Ca2CoO4 (space group Fddd)
functional: r2SCAN
net moment: 0.00 μB/formula unit

Cu2MnGa (space group Fm-3m)
functional: LDA
net moment: 3.49 μB/formula unit